Calculated properties

Crystal	Space group	System	Theory	Result
BiInS2 (bismuth indium sulfide)	P21/m	-	r2SCAN+rVV10	exfoliation energy without layer relaxation 45.0 meV Å⁻²; centre-to-centre layer separation in the crystal 4.53 Å; nearest atom-pair distance across the interlayer gap 3.17 Å
Sr-Rh-Ag-Sn compound Sr2RhAg3Sn4	P-4m2	119Sn nuclear gamma resonance (NGR) spectrum	r2SCAN meta-GGA	average Mössbauer isomer shift (IS) referenced to CaSnO3 or SnO2 1.99 mm/s
Ag2AlBS4	I-4	(101) surface, ending in Ag over S, from the bulk band edges	HSE06 hybrid DFT	surface electron affinity χ 2.88 eV
RbZnScTe3 (rubidium zinc scandium telluride)	Cmcm	-	r2SCAN+rVV10	4p orbital population per Rb atom (occupied states) 6.0; mean energy of the filled rubidium 4p states measured from the valence band edge -11.48 eV; 3d orbital population per Zn atom (occupied states) 10; mean energy of the filled zinc 3d states measured from the valence band edge -7.18 eV; 3d orbital population per Sc atom (occupied states) 1.7; mean energy of the filled scandium 3d states measured from the valence band edge -2.30 eV
SrPt2AlGe	P4/nmm	-	r2SCAN meta-GGA	mean atomic volume 19.6 Å³/atom
BaAuSi3 (barium gold silicide)	I4mm	-	SevenNet-0 (machine-learned potential)	elastic constant C44 15.88 GPa; ν_VRH 0.404; longitudinal acoustic velocity (polycrystalline average) 3.845 km/s; aggregate shear-wave velocity V_S 1.541 km/s; θ_D from the mean sound velocity 188.2 K
Ca-Pt-Zn compound CaPt2Zn2	I4/mmm	-	r2SCAN meta-GGA	calculated band-gap energy (incl. SOC) 0.00 eV
Au-Pd-Sn compound AuPdSn	P4/nmm	-	r2SCAN meta-GGA	intrinsic resistivity at 300 K 13.4 uOhm cm